Simulation summary

InGaTe₅ (No. 82), temperature: 600, bands: hse06, carriers: electrons, doping: 19 by AMSET without the carriers' screening of phonons (r2SCAN's bands fitted to HSE06's, with spin-orbit coupling) → mobility of electrons at 600 K by AMSET 67 cm²/(V s), mobility of electrons at 600 K by AMSET along the second-best axis 45 cm²/(V s), share of polar phonons in the pure crystal's scattering of electrons at 600 K 94 %, rate at which polar phonons scatter electrons in the pure crystal at 600 K 76.0 per ps, mobility with 10¹⁹ electrons per cm³ at 600 K by AMSET 60 cm²/(V s), conductivity with 10¹⁹ electrons per cm³ at 600 K by AMSET 96 S/cm
arsenopyrite-type RuSbTe by AMSET without the carriers' screening of phonons (r2SCAN's bands fitted to HSE06's, with spin-orbit coupling) → mobility of electrons at 600 K by AMSET 17 cm²/(V s), peak power factor with electrons at 600 K by AMSET 44.5 μW/(cm K²), Seebeck coefficient with 10¹⁹ electrons per cm³ at 600 K by AMSET -527 μV/K, peak figure of merit with electrons at 600 K for an assumed lattice 1.28, mobility of electrons at 600 K by AMSET along the second-best axis 14 cm²/(V s), rate at which polar phonons scatter electrons in the pure crystal at 600 K 69.4 per ps